We ran r2SCAN+rVV10 on C2H10GaN in C2/c and found that its formation energy relative to the convex hull is 162 meV atom⁻¹, its crystal binding energy relative to isolated atoms is 3.45 eV atom⁻¹ and its density ρ is 1.56 g/cm³.
When Li2C2 in Immm is calculated with r²SCAN, the formation energy relative to the convex hull is 11 meV atom⁻¹, the crystal binding energy relative to isolated atoms is 4.67 eV atom⁻¹ and the density ρ is 1.35 g/cm³. Experimentally, it has a density of 1.3 g/cm³ (orthorhombic).
We ran r2SCAN+rVV10 on RbFeS2 in C2/c and found that its formation energy relative to the convex hull is 0.0 meV atom⁻¹, its crystal binding energy relative to isolated atoms is 4.03 eV atom⁻¹ and its density ρ is 3.27 g/cm³. In the lab, RbFeS2 (C2/c) shows a density of 3.21 g/cm³ (X-ray density, X-ray diffraction).
When C18H16N2S2 in P-1 is calculated with r2SCAN+rVV10, the formation energy relative to the convex hull is 199 meV atom⁻¹, the crystal binding energy relative to isolated atoms is 5.03 eV atom⁻¹ and the density ρ is 1.51 g/cm³.
We ran r²SCAN on Pr2MoB2O9 in P-1 (remark: 4f levels left out) and found that its formation energy relative to the convex hull is 0.0 meV atom⁻¹ and its density ρ is 4.99 g/cm³.
We ran r2SCAN+rVV10 on C12H22O4 in P-1 and found that its formation energy relative to the convex hull is 148 meV atom⁻¹, its crystal binding energy relative to isolated atoms is 4.39 eV atom⁻¹ and its density ρ is 1.32 g/cm³.
We ran r²SCAN on K2NaNpO4 in P2/m and found that its formation energy relative to the convex hull is 0.0 meV atom⁻¹, its crystal binding energy relative to isolated atoms is 4.81 eV atom⁻¹, its density ρ is 5.24 g/cm³ and its spin-orbit-corrected formation energy per atom is -2.517 eV atom⁻¹.
When TlCeZnTe3 in Cmcm is calculated with r2SCAN+rVV10, the formation energy relative to the convex hull is 25 meV atom⁻¹, the crystal binding energy relative to isolated atoms is 3.63 eV atom⁻¹, the density ρ is 6.60 g/cm³ and the spin-orbit-corrected formation energy per atom is -0.952 eV atom⁻¹.
When Ba3Gd(BO3)3 in R-3 is calculated with r²SCAN, the formation energy relative to the convex hull is 0.0 meV atom⁻¹, the crystal binding energy relative to isolated atoms is 6.53 eV atom⁻¹ and the density ρ is 5.31 g/cm³.
When CsNa2TlF6 in R3 is calculated with r²SCAN, the formation energy relative to the convex hull is 51 meV atom⁻¹, the crystal binding energy relative to isolated atoms is 3.62 eV atom⁻¹, the density ρ is 4.87 g/cm³ and the spin-orbit-corrected formation energy per atom is -2.590 eV atom⁻¹.
When GaAlS3 in Pnma is calculated with r²SCAN, the formation energy relative to the convex hull is 0.0 meV atom⁻¹, the crystal binding energy relative to isolated atoms is 4.09 eV atom⁻¹ and the density ρ is 3.07 g/cm³.
We ran r2SCAN+rVV10 on Cs2CeAg2Te4 in C2/m and found that its formation energy relative to the convex hull is 0.0 meV atom⁻¹, its crystal binding energy relative to isolated atoms is 3.53 eV atom⁻¹, its density ρ is 5.93 g/cm³ and its spin-orbit-corrected formation energy per atom is -1.056 eV atom⁻¹.
We ran r2SCAN+U+rVV10 on MnInF3 in P-1 and found that its formation energy relative to the convex hull is 88 meV atom⁻¹ and its density ρ is 4.69 g/cm³.
We ran r²SCAN on TiFeRhAl in F-43m and found that its formation energy relative to the convex hull is 0.0 meV atom⁻¹, its crystal binding energy relative to isolated atoms is 5.32 eV atom⁻¹ and its density ρ is 7.46 g/cm³.
We ran r2SCAN+rVV10 on TlUH2F8 in P-1 and found that its formation energy relative to the convex hull is 19 meV atom⁻¹, its crystal binding energy relative to isolated atoms is 4.47 eV atom⁻¹, its density ρ is 5.57 g/cm³ and its spin-orbit-corrected formation energy per atom is -2.793 eV atom⁻¹.
We ran r²SCAN on RhSnF6 in P-1 and found that its formation energy relative to the convex hull is 53 meV atom⁻¹, its crystal binding energy relative to isolated atoms is 3.94 eV atom⁻¹, its density ρ is 5.05 g/cm³ and its spin-orbit-corrected formation energy per atom is -2.189 eV atom⁻¹.
When 2H-LiTaS2 in P63/mmc is calculated with r²SCAN, the formation energy relative to the convex hull is 0.0 meV atom⁻¹, the crystal binding energy relative to isolated atoms is 5.31 eV atom⁻¹, the density ρ is 6.68 g/cm³ and the spin-orbit-corrected formation energy per atom is -1.441 eV atom⁻¹.
We ran r²SCAN on Rb2Sr2IrO6 in C2/m and found that its formation energy relative to the convex hull is 43 meV atom⁻¹, its crystal binding energy relative to isolated atoms is 4.54 eV atom⁻¹, its density ρ is 5.15 g/cm³ and its spin-orbit-corrected formation energy per atom is -1.889 eV atom⁻¹.
When InS in C2/m is calculated with r2SCAN+rVV10, the formation energy relative to the convex hull is 11 meV atom⁻¹, the crystal binding energy relative to isolated atoms is 3.56 eV atom⁻¹ and the density ρ is 5.20 g/cm³. Experimentally, InS (Pnnm) has a density of 5.18 g/cm³.
When Cs5NbS4Br2 in Amm2 is calculated with r2SCAN+rVV10, the formation energy relative to the convex hull is 76 meV atom⁻¹, the crystal binding energy relative to isolated atoms is 3.79 eV atom⁻¹ and the density ρ is 3.51 g/cm³.
When TlAsBr3 in C2/m is calculated with r2SCAN+rVV10, the formation energy relative to the convex hull is 74 meV atom⁻¹, the crystal binding energy relative to isolated atoms is 2.54 eV atom⁻¹, the density ρ is 4.74 g/cm³ and the spin-orbit-corrected formation energy per atom is -0.534 eV atom⁻¹.
When KAgZnCl4 in P21/m is calculated with r2SCAN+rVV10, the formation energy relative to the convex hull is 21 meV atom⁻¹, the crystal binding energy relative to isolated atoms is 3.03 eV atom⁻¹ and the density ρ is 3.39 g/cm³.
When CsK2NpO4 in C2/m is calculated with r²SCAN, the formation energy relative to the convex hull is 30 meV atom⁻¹, the crystal binding energy relative to isolated atoms is 4.69 eV atom⁻¹, the density ρ is 5.29 g/cm³ and the spin-orbit-corrected formation energy per atom is -2.442 eV atom⁻¹.
When Na4Al3Ge3O12Cl sodalite is calculated with r²SCAN, the formation energy relative to the convex hull is 0.0 meV atom⁻¹, the crystal binding energy relative to isolated atoms is 5.12 eV atom⁻¹ and the density ρ is 2.79 g/cm³.